{"compound": "GaAlSb2", "space_group": "P21/m", "method": "r2SCAN", "remark": "without LO-TO splitting", "maximum zone-center phonon frequency (no LO-TO splitting) [cm^-1]": 330}
{"compound": "MgSnO3", "space_group": "I4/mcm", "system": "electrons", "method": "HSE06+SOC", "thermopower at 900 K for a doping level of 1e+18 cm⁻³ [μV K⁻¹]": -467, "thermopower at 900 K for a doping level of 1e+19 cm⁻³ [μV K⁻¹]": -272, "thermopower at 900 K for a doping level of 1e+20 cm⁻³ [μV K⁻¹]": -107}
{"compound": "LuScCCl2", "space_group": "P3m1", "method": "r2SCAN+rVV10 shifted to the HSE06 gap", "static refractive index n(0)": 2.58, "ε∞": 6.64, "refractive index at a wavelength of 589 nm": 3.03, "birefringence in the long-wavelength limit": 0.314, "birefringence at 589 nm": 0.688, "E_onset (direct absorption, α = 1/μm) [eV]": 1.91}
{"compound": "Mg4PdTl", "space_group": "I422", "method": "rMS-RPBEl", "ΔHf [eV/atom]": -0.25}